DFT results

tetragonal SrZnOsO4 (space group I4mm) | PET-OMat-S (machine-learned potential) | volume of the conventional unit cell (Z = 2) 187.0 Å³
cubic Ca2PtPd (space group Fm-3m) | optB88-vdW | volume of the conventional unit cell 343.4 Å³ | number of formula units Z 4
tetragonal Zn4Cd3InGa4 (space group I4mm) | DFT (PBEsol) | volume of the conventional unit cell 443.2 Å³ | number of formula units Z 2 | volume per atom 18.47 Å³
L12 CrPt3 (space group Pm-3m) | revPBE+D3 | volume of the conventional unit cell (4 atoms) 57.20 Å³
rhombohedral cadmium(II) chloride (space group R-3m) | rev-vdW-DF2 | volume of the conventional unit cell (hexagonal axes) 224.0 Å³ | number of atoms in the cell 9
rhombohedral CsNbWN4 (space group R-3m) | r2SCAN+rVV10 | volume of the conventional unit cell (hexagonal axes, 42 atoms) 913.1 Å³
orthorhombic La4PdN2 (space group Cmcm) | r2SCAN meta-GGA | volume of the conventional unit cell (28 atoms) 641.8 Å³ | volume per atom 22.92 Å³
monoclinic Ba2Ge2AsP3 (space group C2) | MACE-MPA-0 (machine-learned potential) | volume of the conventional unit cell (16 atoms) 435.8 Å³
ScGaN2 (space group R-3m) | PET-OMAD-S (machine-learned potential) | volume of the conventional unit cell (hexagonal axes) 123.3 Å³ | number of formula units Z 3
triclinic Zn2Ge2P2SbAs (space group P1) | HSE06 hybrid DFT | volume of the conventional unit cell 181.5 Å³ | number of formula units Z 1
Cd2MgSTe2 (space group Imm2) | PET-MAD-S 1.6 (machine-learned potential) | volume of the conventional unit cell 370.3 Å³ | number of atoms in the cell 12 | volume per atom 30.85 Å³
cubic thallous fluoride (space group P213) | optB86b-vdW | volume of the conventional unit cell 171.4 Å³ | number of atoms in the cell 8
hexagonal Hf3Zr3CoSb2 (space group P-62m) | r2SCAN meta-GGA | volume of the conventional unit cell (9 atoms) 187.5 Å³ | volume per atom 20.84 Å³
rhombohedral BaSr2V2O8 (space group R3m) | PET-MAD-S 1.6 (machine-learned potential) | volume of the conventional unit cell (hexagonal axes, 39 atoms) 575.0 Å³
SnSi3O8 (space group C2) | rigid-ion Morse (force field) | volume of the conventional unit cell 354.5 Å³ | number of formula units Z 2
rhombohedral Ge5SSe2Te2 (space group R3m) | DFT (PBEsol) | volume of the conventional unit cell (hexagonal axes) 690.1 Å³ | number of formula units Z 3 | volume per atom 23.00 Å³